DFT results

According to DFT-r2SCAN, Pd4Pt5Zn2 in C2/m has an elastic tensor component C44 of 73.9 GPa, an elastic tensor component C55 of 50.4 GPa, an elastic tensor component C66 of 48.2 GPa, an elastic tensor component C15 of 14.5 GPa, an elastic tensor component C25 of 9.7 GPa and an elastic tensor component C35 of -24.8 GPa. According to DFT-r2SCAN, HfZr3Pt2 in P4mm has an elastic tensor component C11 of 249 GPa, an elastic tensor component C12 of 110 GPa, an elastic tensor component C13 of 119 GPa, an elastic tensor component C33 of 171 GPa, an elastic tensor component C44 of 74.3 GPa and an elastic tensor component C66 of 58.8 GPa. According to DFT-r2SCAN, CaY3Mg8 in P3m1 has an elastic tensor component C11 of 80.7 GPa, an elastic tensor component C12 of 23.6 GPa, an elastic tensor component C13 of 18.9 GPa, an elastic tensor component C33 of 86.7 GPa, an elastic tensor component C44 of 22.7 GPa and an elastic tensor component C14 of 1.2 GPa. According to DFT-r2SCAN, HfCr6P4 in P-6m2 has an elastic tensor component C11 of 261 GPa, an elastic tensor component C12 of 43.9 GPa, an elastic tensor component C13 of 86.9 GPa, an elastic tensor component C33 of 264 GPa and an elastic tensor component C44 of 122 GPa. At the r2SCAN+U level, MgMn4Ta4Nb4O24 in P1 shows an elastic tensor component C44 of 44.2 GPa, an elastic tensor component C55 of 69.0 GPa, an elastic tensor component C66 of 75.6 GPa, an elastic tensor component C14 of 1.2 GPa, an elastic tensor component C15 of 0.9 GPa and an elastic tensor component C16 of -5.4 GPa. According to DFT-r2SCAN, MnFe4Ga in P-1 has an elastic tensor component C45 of -12.8 GPa, an elastic tensor component C46 of 4.1 GPa and an elastic tensor component C56 of 13.0 GPa. At the DFT-r2SCAN level, Ca3In2Ga2 in C2/m shows an elastic tensor component C44 of 37.8 GPa, an elastic tensor component C55 of 35.8 GPa, an elastic tensor component C66 of 16.1 GPa, an elastic tensor component C15 of 4.6 GPa, an elastic tensor component C25 of -2.2 GPa and an elastic tensor component C35 of 13.0 GPa. According to DFT-r2SCAN, Rh2SnAs in P21/m has an elastic tensor component C44 of 70.9 GPa, an elastic tensor component C55 of 92.4 GPa, an elastic tensor component C66 of 91.5 GPa, an elastic tensor component C15 of 14.8 GPa, an elastic tensor component C25 of 6.4 GPa and an elastic tensor component C35 of -8.7 GPa. According to DFT-r2SCAN, LaMnInS3 in Pnma has an elastic tensor component C11 of 74.9 GPa, an elastic tensor component C12 of 35.8 GPa, an elastic tensor component C13 of 28.4 GPa, an elastic tensor component C22 of 66.9 GPa, an elastic tensor component C23 of 27.0 GPa and an elastic tensor component C33 of 56.1 GPa. At the DFT-r2SCAN level, Cu3TaSe2S2 in Cmm2 shows an elastic tensor component C11 of 81.0 GPa, an elastic tensor component C12 of 31.4 GPa, an elastic tensor component C13 of 16.2 GPa, an elastic tensor component C22 of 70.0 GPa, an elastic tensor component C23 of 15.7 GPa and an elastic tensor component C33 of 88.2 GPa. At the r2SCAN+U level, K2Fe(SO4)F3 in Pbcn shows an elastic tensor component C11 of 52.9 GPa, an elastic tensor component C12 of 27.0 GPa, an elastic tensor component C13 of 14.6 GPa, an elastic tensor component C22 of 53.6 GPa, an elastic tensor component C23 of 14.1 GPa and an elastic tensor component C33 of 78.3 GPa. According to DFT-r2SCAN, SrZnOSe in Cmc21 has an elastic tensor component C44 of 24.4 GPa, an elastic tensor component C55 of 20.4 GPa and an elastic tensor component C66 of 38.8 GPa.